First-principles data

We ran PET-OMAD-S (machine-learned potential) on ordered NaAgSe0.5Te0.5 (#187) and found that its unit cell volume (6 atoms) is 140.9 Å³.
When Mn2InB2 (#65) is calculated with BEEF-vdW, the unit cell volume (10 atoms) is 105.9 Å³.
We ran r²SCAN on Fe3GaSi2 (#191) and found that its cell volume V (6 atoms) is 80.60 Å³ and its volume per atom is 13.43 Å³.
We ran r²SCAN on Sc2ZnIn (#123) and found that its conventional cell volume is 82.08 Å³ and its number of atoms in the cell is 4.